Computed values

monoclinic ZrO2 (P21/c), Ga on Zr's site next to Mg on Zr's site by PBE0 (remark: the host may rearrange around Ga_Zr–Mg_Zr(0); the host may rearrange around Ga_Zr–Mg_Zr(-1)) => ε(0/-1) − Ev 1.33 eV